TASK run on C4H4Cl2 [P-1], P = 6 GPa finished: hole eff. mass (directional harmonic avg.) = 1.766 m0
r2SCAN + SOC run on LaBiOS2 [P4/nmm], electrons (remark: The undoped crystal's own electrons and holes change the coefficient by 10 μV/K or more up to 10¹⁸ per cm³ at 600 K and up to 10¹⁹ at 900 K, and the second set's often at heavier doping and lower temperature too. Those values hang on the gap, and on giving electrons and holes the same relaxation time. r2SCAN usually makes a gap too narrow. HSE06 gives these bands a gap of 0.68 eV) finished: maximum power factor per unit relaxation time (PF/τ) at 300 K = 14 ×10¹⁰ W/(m K² s), maximum power factor per unit relaxation time (PF/τ) at 600 K = 26 ×10¹⁰ W/(m K² s), maximum power factor per unit relaxation time (PF/τ) at 900 K = 38 ×10¹⁰ W/(m K² s)